First-principles data

When YRbSeTe in R3m is calculated with PBEsol on HSE06 bands+SOC, the directionally averaged electron mobility at room temperature is 31.47 cm² V⁻¹ s⁻¹, the μ_e in the basal plane at room temperature is 34.99 cm² V⁻¹ s⁻¹, the μ_e along c at room temperature is 24.41 cm² V⁻¹ s⁻¹, the isotropically averaged hole mobility (T = 300 K) is 35.73 cm² V⁻¹ s⁻¹, the basal-plane μ_p at room temperature is 49.62 cm² V⁻¹ s⁻¹ and the c-axis hole mobility at room temperature is 7.960 cm² V⁻¹ s⁻¹. When In2S3 in Imm2 (-1% uniaxial strain along [100]) is calculated with PBEsol on HSE06 bands+SOC, the directionally averaged electron mobility at room temperature is 162.7 cm² V⁻¹ s⁻¹, the μ_n (∥ stress, 300 K) is 137.9 cm² V⁻¹ s⁻¹ and the μ_n (⊥ stress, avg., 300 K) is 175.1 cm² V⁻¹ s⁻¹. As measured, In2S3 (I41/amd) has an electron mobility of 17.6 cm²/(V s) (n-type). We ran PBEsol on HSE06 bands+SOC on CsSnSb in P3m1 and found that its directionally averaged electron mobility at room temperature is 1025 cm² V⁻¹ s⁻¹, its μ_e in the basal plane at room temperature is 1115 cm² V⁻¹ s⁻¹ and its μ_e along c at room temperature is 843.4 cm² V⁻¹ s⁻¹.